DFT results

1. Nb2SiTe4 [P21/c, #14], I_Te, site 4e at 0.12 0.73 0.88, in the growth that favours it most: r2SCAN+rVV10 with HSE06 band edges E_form at the VBM (q = +1) 1.33 eV, E_form at the VBM (q = 0) 1.59 eV
2. C12H18Br4 [Cc, #9], Se_Br, site 4a at 0.29 0.46 0.64, in equilibrium with the phases into which the crystal would decompose: r2SCAN+rVV10 with HSE06 band edges E_form at the VBM (q = +1) 1.22 eV, E_form at the VBM (q = 0) 1.47 eV, E_form at the VBM (q = -1) 4.27 eV
3. Ba3W2O9 [R-3c, #167], W-site vanadium, in the growth that favours it most: r2SCAN with HSE06 band edges (remark: further charges may be stable) E_form at the VBM (q = +1) 1.11 eV, E_form at the VBM (q = 0) 2.01 eV, E_form at the VBM (q = -1) 3.25 eV, E_form at the VBM (q = -2) 7.67 eV
4. topaz-type Al2GeO4F2, O_F, in the growth that favours it most: r2SCAN with HSE06 band edges (remark: further charges may be stable) E_form at the VBM (q = 0) 1.75 eV, E_form at the VBM (q = -1) 4.58 eV
5. RbBSe3 [P21/c, #14], I_Se, site 4e at 0.04 0.69 0.86, in the growth that favours it most: r2SCAN+rVV10 with HSE06 band edges E_form at the VBM (q = +1) 1.03 eV, E_form at the VBM (q = 0) 1.78 eV, E_form at the VBM (q = -1) 3.15 eV
6. Bi3B5O12 [Pnma, #62], V_B, site 8d at 0.13 0.6 0.23, in the growth that favours it most: r2SCAN+rVV10 with HSE06 band edges E_form at the VBM (q = +1) 2.56 eV, E_form at the VBM (q = 0) 3.49 eV, E_form at the VBM (q = -1) 4.70 eV, E_form at the VBM (q = -2) 6.29 eV, E_form at the VBM (q = -3) 7.67 eV
7. antimony thiophosphate (SbPS4) [P-1, #2], Sb_S, site 2i at 0.2 0.87 0.75, in the growth that favours it most: r2SCAN+rVV10 with HSE06 band edges E_form at the VBM (q = +1) 0.21 eV, E_form at the VBM (q = 0) 1.34 eV, E_form at the VBM (q = -1) 2.60 eV
8. uranic oxide (UO3) [Pm-3m, #221], Cu_i, in equilibrium with the phases into which the crystal would decompose: r2SCAN with HSE06 band edges (remark: further charges may be stable; The perfect crystal gains by a distortion that a defect or a carrier set off in another calculation, so it is probably unstable at 0 K, and these numbers are for the undistorted form) E_form at the VBM (q = +3) -4.25 eV, E_form at the VBM (q = +2) -3.22 eV
9. CuZn2AlS4 [I-42m, #121], V_Al, in the growth that favours it most: r2SCAN with HSE06 band edges E_form at the VBM (q = +2) 2.16 eV, E_form at the VBM (q = 0) 2.42 eV, E_form at the VBM (q = -2) 4.62 eV, E_form at the VBM (q = -3) 6.69 eV
10. cubic SrTiO3 [Pm-3m], Ta on Sr's site, in the growth that favours it most: r2SCAN with HSE06 band edges (remark: further charges may be stable; The perfect crystal gains by a distortion that a defect or a carrier set off in another calculation, so it is probably unstable at 0 K, and these numbers are for the undistorted form) E_form at the VBM (q = +2) -4.20 eV
11. Sr6SeS5 [C2/m, #12], Se_S, site 4g at 0 0.33 0, in the growth that favours it most: r2SCAN+rVV10 with HSE06 band edges E_form at the VBM (q = +1) -0.02 eV, E_form at the VBM (q = 0) 0.03 eV
12. rutile (titanium(IV) oxide), Ir_Ti, in the growth that favours it most: r2SCAN with HSE06 band edges (remark: further charges may be stable) E_form at the VBM (q = -1) 2.56 eV